Calculated properties

## Sc$_{2}$ZrZn in P4mm
r2SCAN+SOC results
volume of the unit cell (4 atoms): 86.61 Å³
volume per atom: 21.65 Å³

## Ni3B2 in P4/mbm
r2SCAN results
unit-cell volume: 83.00 Å³
number of formula units Z: 2

## Sc4Hf4Bi3As in I4mm
r2SCAN results
unit-cell volume (24 atoms): 551.9 Å³

## MgBeCd$_{2}$Te$_{4}$ in Cm
PET-OMat-S (machine-learned potential) results
volume of the conventional unit cell: 514.0 Å³
number of atoms in the cell: 16

## LaCoGeSi$_{2}$ in I4mm
r2SCAN results
conventional cell volume (Z = 2): 173.4 Å³

## HfRhSi$_{2}$ in Pmn2$_{1}$
r2SCAN+rVV10 results
volume of the unit cell: 118.6 Å³
number of atoms in the cell: 8
volume per atom: 14.83 Å³

## spinel MgTi$_{2}$O$_{4}$
PBEsol results
remark: doubtful
unit-cell volume (56 atoms): 599.4 Å³

## Sn$_{2}$Zn$_{3}$O$_{5}$ in R3m
SevenNet-0 (machine-learned potential) results
unit cell volume (hexagonal axes): 449.6 Å³
number of formula units Z: 3

## Sc$_{2}$Ag$_{2}$CrW$_{3}$O$_{16}$ in P$\bar{4}$m2
PBEsol results
unit cell volume: 318.0 Å³
number of atoms in the cell: 24

## Co$_{2}$B in I4/mcm
PBEsol results
unit cell volume (Z = 4): 100.3 Å³

## Bi$_{2}$SnSe$_{4}$ in R$\bar{3}$m
optB86b-vdW results
conventional cell volume (hexagonal axes, 21 atoms): 597.4 Å³

## MgCdInAsSe$_{2}$ in P6$_{3}$mc
r2SCAN results
cell volume V: 335.2 Å³
number of atoms in the cell: 12